Computed values

compound, method, result
P4/mbm KAlF4(001) on Fm-3m CaO(100), r²SCAN+rVV10 with HSE06 band edges, valence band offset of KAlF4 with respect to CaO -3.46 eV; conduction band offset of KAlF4 with respect to CaO 0.923 eV
MgPdF6 (01-12)/SrSi6N8 (010) interface, r²SCAN+rVV10 with HSE06 band edges, valence band offset of MgPdF6 with respect to SrSi6N8 -2.86 eV; conduction band offset of MgPdF6 with respect to SrSi6N8 -3.06 eV